Computed values

| compound | symmetry | case | method | result |
|---|---|---|---|---|
| Si2ON2 | Cmc21 | (100) surface | r2SCAN+rVV10 | surface energy 2.89 J/m² |
| tetragonal CuGaS2(101)/tetragonal CuAlS2(101), fit 3 | - | - | r2SCAN+rVV10 | interfacial separation energy per unit area 0.62 J/m²; smallest atom-to-atom distance between the two slabs 2.17 Å; interfacial dipole shift -0.03 eV |